CsCuMn₂I₈ (cesium copper manganese iodide) (space group P-3) | r²SCAN+U+rVV10 | average Bader charge of Cs: 0.83 e | average Bader charge of Cu: 0.62 e | average Bader charge of Mn: 1.15 e | average Bader charge of I: -0.47 e
Ba₅ZnI₄ (barium zinc iodide) (space group I4/m) | r²SCAN+rVV10 | average Bader charge of Ba: 1.17 e | average Bader charge of Zn: -1.83 e | average Bader charge of I: -1.00 e